First-principles data

1. BeAuSb (space group P6₃mc): DFT (PBEsol) cell volume (Z = 2) 117.6 Å³